According to DFT (r2SCAN), Pa2NiB10 (Pbam) has a ΔH_f of -0.57 eV atom⁻¹.

According to hybrid DFT (HSE06), K4SiGeAs4 (I222) has a ΔH_f of -0.50 eV atom⁻¹.

According to DFT (r2SCAN), Rh2PdNa2Se6 (C2/m) has a ΔH_f of -0.70 eV atom⁻¹.

According to DFT (r2SCAN), GaFe22B6 (F-43m) has a ΔH_f of -0.12 eV atom⁻¹.

According to LAK, matlockite-type strontium chloride fluoride has a ΔH_f of -3.70 eV atom⁻¹.

According to DFT (r2SCAN), Zn3Pd4 (R-3) has a ΔH_f of -0.54 eV atom⁻¹.

At the r2SCAN+rVV10 level, CdBaI4 (I41/amd) shows a ΔH_f of -1.32 eV atom⁻¹.

At the r2SCAN+rVV10 level, Bi2CaBa2 (Cmc21) shows a ΔH_f of -1.15 eV atom⁻¹.

According to DFT (LDA), Cr8VTa3 (P-4m2) (remark: doubtful: it includes the strain energy of another functional's geometry) has a ΔH_f of -0.04 eV atom⁻¹.

According to DFT (r2SCAN), a random alloy of Cu0.625Ag0.375AlS2 (I-42d) has a ΔH_f of -0.94 eV atom⁻¹.

At the DFT (PBEsol) level, SnTiPb2O6 (P4/mmm) shows a ΔH_f of -1.92 eV atom⁻¹.

At the DFT (r2SCAN) level, Cr11Mo5 (Pm) shows a ΔH_f of 0.12 eV atom⁻¹.

At the r2SCAN+SOC level, Al5P4As (R-3m) (remark: doubtful: it includes the strain energy of another functional's geometry) shows a ΔH_f of -0.36 eV atom⁻¹.

According to r2SCAN+rVV10, Ni(IO3)2·4H2O (P21/c) has a ΔH_f of -0.86 eV atom⁻¹. Experimentally, Ni(IO3)2(H2O)4 (phase not stated) has a formation enthalpy of -401.7 kcal/mol (298 K).

According to BEEF-vdW, VAgK2S4 (Fddd) has a ΔH_f of -1.00 eV atom⁻¹.

At the r2SCAN+U+rVV10 level, CoSnO4 (Pbcn) shows a ΔH_f of -1.40 eV atom⁻¹.

At the hybrid DFT (HSE06) level, SnAg2Mg (P4/mmm) shows a ΔH_f of -0.12 eV atom⁻¹.

According to hybrid DFT (HSE06), Cd2I3Br (Cmc21) has a ΔH_f of -0.80 eV atom⁻¹.

At the PET-MAD-S 1.6 (machine-learned potential) level, Zn2AgMg (I4/mmm) shows a ΔH_f of -0.10 eV atom⁻¹.

According to DFT (r2SCAN), L12 trititanium aluminide has a ΔH_f of -0.27 eV atom⁻¹. When Ti3Al (P63/mmc) is measured, the formation enthalpy is -100.4 kJ/mol (300 K).

According to DFT (r2SCAN), Ta2HfSi2 (P4/mbm) has a ΔH_f of -0.70 eV atom⁻¹.

At the DFT (r2SCAN) level, AgCrHfS4 (P2/m) shows a ΔH_f of -1.17 eV atom⁻¹.

At the r2SCAN+U level, Zn3Co3(AsO4)4 (P21/c) shows a ΔH_f of -1.49 eV atom⁻¹.

According to DFT (PBEsol), CoNiSe4 (P21/c) has a ΔH_f of -0.34 eV atom⁻¹.